{"compound": "scandium thorium sulfide (ScThS₃)", "space_group": "Cmcm, no. 63", "method": "DFT (r2SCAN)", "hyperbolic window width ΔE [eV]": 0.11, "C* value in CIELAB colour space": 12, "lightness in CIE L*a*b* colour space": 47, "a* value": 1, "CIE 1976 colour parameter b*": -12, "minimum ħω_p over polarizations [eV]": 1.53}